Simulation summary

We ran r²SCAN on a substitutionally disordered alloy of Mo3SSe3 (R-3, #148) and found that its volume per atom is 21.4 Å^3/atom.
When ordered Cd0.25Mg0.75S (I-42m, #121) is calculated with r²SCAN, the volume per atom is 23.2 Å^3/atom.
We ran HSE06 on Li2 O6 Te1 Ti1 (Fm-3m, #225) and found that its volume per atom is 11.0 Å^3/atom.
When CaZnSiO4 (Pnma) is calculated with HSEsol, the volume per atom is 12.0 Å^3/atom.
When Pr1 Sb1 Te1 (P4/nmm, #129) is calculated with r2SCAN+rVV10, the volume per atom is 30.2 Å^3/atom.
When Hf2 N2 O1 (P1, #1) is calculated with r²SCAN, the volume per atom is 12.7 Å^3/atom.
When Cs1 In1 Se2 (C2/c, #15) is calculated with PBEsol, the volume per atom is 36.6 Å^3/atom.
We ran r²SCAN on La2 N6 Np1 Ta1 (P2_1/c, #14) and found that its volume per atom is 13.9 Å^3/atom.
When Br4 O2 Pu1 Rb2 (C2/m, #12) is calculated with r2SCAN+rVV10, the volume per atom is 29.9 Å^3/atom.
We ran HSEsol on Ag3 Ge2 Ir5 Sn6 Ta2 Zr6 (I-43m, #217) and found that its volume per atom is 20.3 Å^3/atom.
When SbAs (antimony arsenide) (R-3m, #166) is calculated with r2SCAN+rVV10, the volume per atom is 26.1 Å^3/atom.
When Ag1 In2 La1 (R3m, #160) is calculated with MS0, the volume per atom is 24.7 Å^3/atom.
We ran r2SCAN+rVV10 on Tl4Sc3USe8 (R-3m) and found that its volume per atom is 26.8 Å^3/atom.
We ran vdW-DF3-opt2 on Cu2 Ge1 Na4 S2 Sb1 (I4/mmm, #139) and found that its volume per atom is 19.9 Å^3/atom.
When Ga2SiO (Fdd2) is calculated with SevenNet-l3i5 (machine-learned potential), the volume per atom is 16.8 Å^3/atom.
We ran r2SCAN+U on Cu4GeO4 (I-4m2) and found that its volume per atom is 14.0 Å^3/atom.